DFT results

formula & symmetry & system & functional & remark & surface energy relative to the bulk and H2 molecules [J/m²] \\
\hline
monoclinic ordered Sn0.25Ge0.75(100) & C2 & H-terminated 10.4 Å slab & HSE06 hybrid DFT & doubtful: it includes the strain energy of another functional's geometry & 0.323 \\